tantalum selenide (Ta₅Se₈) [C2/m], (111̄) surface, Se termination above Se and TaSe₂ by r2SCAN => vertical relaxation of surface selenium (negative towards the centre of the slab) 0.03 Å
Ca₈MgGa₂ intermetallic [Immm] by r2SCAN => V/N 32.4 Å³ per atom